r²SCAN gives La4N5Ta [#79] a R(450 nm) of 22 %, a R(550 nm) of 17 %, a R(633 nm) of 14 % and a R(650 nm) of 14 %. r²SCAN predicts that Sr3Pd2P3 [Cmcm] has a R(450 nm) of 35 %, a R(550 nm) of 34 %, a R(633 nm) of 34 % and a R(650 nm) of 34 %. r²SCAN gives CsC8 (caesium graphite) [#180] a R(450 nm) of 4 %, a R(550 nm) of 37 %, a R(633 nm) of 52 % and a R(650 nm) of 53 %. r²SCAN predicts that InPdZn2 [#63] has a R(450 nm) of 61 %, a R(550 nm) of 66 %, a R(633 nm) of 66 % and a R(650 nm) of 68 %. r²SCAN gives Ca3Ge3Pt2 [#63] a R(450 nm) of 44 %, a R(550 nm) of 43 %, a R(633 nm) of 42 % and a R(650 nm) of 41 %. r²SCAN gives Ca2Mg3Y [#123] a R(450 nm) of 50 %, a R(550 nm) of 52 %, a R(633 nm) of 56 % and a R(650 nm) of 58 %. r²SCAN predicts that CuRu2Y4Zn [#166] has a R(450 nm) of 49 %, a R(550 nm) of 46 %, a R(633 nm) of 50 % and a R(650 nm) of 51 %. r²SCAN predicts that SrTl [#221] has a R(450 nm) of 59 %, a R(550 nm) of 49 %, a R(633 nm) of 74 % and a R(650 nm) of 75 %.